## Cu₂PdK₂Cl₈ (space group C2/m, no. 12)
DFT (r2SCAN) results
remark: another spin order may be lower
magnetic moment: 2.00 μB/formula unit

## Hg₂MgSe₂S (space group Cmc2₁, no. 36)
DFT (PBE) results
net magnetic moment per f.u.: 0.00 μ_B

## Pb₃SI₃Br (space group P2₁/m, no. 11)
HSE06+D3 results
total magnetic moment per formula unit: 0.00 μB

## ReCaBr₅Cl (space group P1, no. 1)
r2SCANh results
remark: not the ground state
magnetic moment per formula unit: 3.00 μB

## CsLiHgSe2 (space group I-4m2)
r2SCAN+rVV10 results
total spin moment per formula unit: 0.00 μB

## Ni₂S₃O₁₂ (space group R-3, no. 148)
r2SCAN+U results
total magnetic moment: 0.00 μB per formula unit

## BeZnSe₂ (space group I-42d, no. 122)
DFT (r2SCAN) results
magnetic moment per formula unit: 0.00 μB

## ZrHfNi₂S₆ (space group P3m1, no. 156)
r2SCAN+rVV10 results
magnetic moment: 0.01 μB/formula unit

## W2B3 (space group Imm2)
DFT (r2SCAN) results
magnetic moment per formula unit: 0.00 μB

## Na4AuSb2 (space group R-3m)
r2SCAN+rVV10 results
net magnetic moment per f.u.: 0.00 μ_B

## CdCu₂Zr₂ (space group P4/mbm, no. 127)
DFT (r2SCAN) results
magnetic moment: 0.00 μB per formula unit

## Y₅SeS₄ (space group I4/m, no. 87)
DFT (r2SCAN) results
total magnetic moment: 0.00 μB per formula unit

## Ni₅Pt (space group P-6m2, no. 187)
HSEsol results
remark: another spin order may be lower
magnetic moment: 5.58 μB/formula unit

## Li5Sn (space group P6/mmm)
DFT (r2SCAN) results
net magnetic moment: 0.00 μB/formula unit

## PbSiO₃ (space group R-3, no. 148)
HSE06+D3 results
total spin moment: 0.00 μB/formula unit

## LiK₂S (space group P4/nmm, no. 129)
DFT (PBEsol) results
total spin moment per formula unit: 0.00 μB